Simulation summary

rhombohedral Bi2MnP2I2 [R-3m]
functional: rev-vdW-DF2
volume of the unit cell (hexagonal axes): 581.0 Å³
number of atoms in the cell: 21

monoclinic HfLi2K2Se4 [C2/m]
functional: PBEsol
volume of the unit cell (18 atoms): 423.3 Å³
volume per atom: 23.52 Å³

tetragonal Mn2La2O3Se2 [I4/mmm]
functional: r²SCAN
volume of the unit cell: 323.5 Å³
number of formula units Z: 2

orthorhombic AlGa3As2Sb2 [Pmm2]
functional: PBE
conventional cell volume: 214.9 Å³
number of atoms in the cell: 8

BaCu2In5 [Immm]
functional: r²SCAN
unit cell volume (16 atoms): 379.7 Å³

trigonal Rb2CsSb2Cl9 [P-3m1]
functional: r2SCAN+rVV10
unit cell volume: 436.1 Å³
number of atoms in the cell: 14

monoclinic As2Se3 [C2/m]
functional: rVV10
unit cell volume (Z = 4): 501.3 Å³

FeSi-type RuGe
functional: PET-OMATPES (a learned potential that was trained on r2SCAN), at its own relaxed structure and not DFT's
unit cell volume: 114.6 Å³
number of atoms in the cell: 8

(HF)(NF3) [P21]
functional: r2SCAN+rVV10
unit cell volume: 141.8 Å³
number of formula units Z: 2

LiAg2Sn [P63/mmc]
functional: r²SCAN
conventional cell volume: 151.6 Å³
number of atoms in the cell: 8

tetragonal Fe7Ge [I4/mmm]
functional: r²SCAN
volume of the unit cell (16 atoms): 194.3 Å³

monoclinic In5P2As3 [C2]
functional: PBEsol
cell volume: 542.2 Å³
number of formula units Z: 2
volume per atom: 27.11 Å³

tetragonal AlSb [P42/mnm]
functional: PET-MAD-S 1.6+D3(BJ) (machine-learned potential)
volume of the conventional unit cell: 243.5 Å³
number of atoms in the cell: 8

tetragonal Al2CuPtNi2 [P-4m2]
functional: PBEsol
unit cell volume (6 atoms): 90.03 Å³

orthorhombic SnCu2Tl2S4 [Ibam]
functional: PBE
unit cell volume: 868.5 Å³
number of atoms in the cell: 36

BaBOF3 [P21/c]
functional: r²SCAN
cell volume: 311.0 Å³
number of formula units Z: 4

orthorhombic InLaO3
functional: PBEsol
unit cell volume: 278.7 Å³
number of atoms in the cell: 20

MgInSn4 [Pmmm]
functional: r²SCAN
conventional cell volume: 157.0 Å³
number of atoms in the cell: 6

orthorhombic AgSbS [Pnma]
functional: PBEsol
unit cell volume: 313.0 Å³
number of atoms in the cell: 12

hexagonal Pd2La [P6/mmm]
functional: PBEsol
cell volume (3 atoms): 65.45 Å³

cubic WZr3N6 [Ia-3]
functional: r²SCAN
unit cell volume (Z = 8): 998.4 Å³
volume per atom: 12.48 Å³

Nb5Bi [Cmmm]
functional: r²SCAN
unit cell volume (12 atoms): 228.2 Å³
volume per atom: 19.02 Å³

hexagonal NaBC [P63/mmc]
functional: PBEsol
cell volume V: 56.75 Å³
number of atoms in the cell: 6

Mn2Ge3O8 [P4332]
functional: r2SCAN+U
cell volume V: 589.7 Å³
number of formula units Z: 4
volume per atom: 11.34 Å³

monoclinic FeCrB8 [C2/m]
functional: PET-OMat-S (machine-learned potential)
cell volume: 147.1 Å³
number of atoms in the cell: 20

orthorhombic Al3Pt5 [Cmmm]
functional: EAM (force field)
remark: doubtful: it relaxed to a cell whose proportions differ from the given one's by over 8%
unit cell volume: 240.8 Å³
number of atoms in the cell: 16

orthorhombic Pd2Ni4Mg3Sb3 [Imm2]
functional: BLYP
volume of the unit cell: 405.9 Å³
number of atoms in the cell: 24

trigonal CuAgI2 [P3m1]
functional: PET-OMAD-S (machine-learned potential)
cell volume V: 118.9 Å³
number of atoms in the cell: 4

monoclinic Sn2ZnSiO5 [P21/c]
functional: r2SCAN+rVV10
cell volume V (36 atoms): 554.8 Å³
volume per atom: 15.41 Å³

NiAs2S4 [C2/m]
functional: r2SCAN+rVV10
conventional cell volume (28 atoms): 564.5 Å³
volume per atom: 20.16 Å³

Ba2SnTiO6 [Pmm2]
functional: r²SCAN
unit cell volume: 135.7 Å³
number of formula units Z: 1

trigonal TiZr2S2Se4 [P3m1]
functional: rVV10
volume of the conventional unit cell: 215.0 Å³
number of atoms in the cell: 9
volume per atom: 23.89 Å³